Within DFT-r2SCAN, Mg$_{2}$GeO$_{4}$ in Fd$\bar{3}$m is found to have a unit-cell volume of 561.1 Å³ and a number of atoms in the cell of 56.
Within r²SCAN+U, MnFeMoSb$_{2}$(PO$_{4}$)$_{6}$ in R3 is found to have a unit cell volume (hexagonal axes) of 1348 Å³ and a number of atoms in the cell of 105.
MnP-type IrSi in Pnma was studied in DFT-r2SCAN, where its unit cell volume equals 113.0 Å³, its number of atoms in the cell equals 8 and its volume per atom equals 14.13 Å³.
TaSi$_{3}$C$_{4}$ in P3m1 was studied in SevenNet-0 (machine-learned potential), where its unit cell volume equals 90.36 Å³, its number of atoms in the cell equals 8 and its volume per atom equals 11.29 Å³.
CdZn$_{3}$S$_{2}$Te$_{2}$ in R3m was studied in DFT-r2SCAN, where its cell volume (hexagonal axes) equals 607.8 Å³, its number of formula units Z equals 3 and its volume per atom equals 25.33 Å³.
Ru$_{2}$NiCuAl$_{4}$ in I4mm was studied in SevenNet-0 (machine-learned potential), where its cell volume V (16 atoms) equals 208.7 Å³ and its volume per atom equals 13.04 Å³.
MnPtRh$_{2}$O$_{6}$ in R3 was studied in r²SCAN+U, where its unit cell volume (hexagonal axes, 30 atoms) equals 328.5 Å³.
Sc$_{3}$Pd$_{2}$CuAl$_{3}$ in P$\bar{6}$2m was studied in DFT-r2SCAN, where its unit cell volume (9 atoms) equals 153.8 Å³.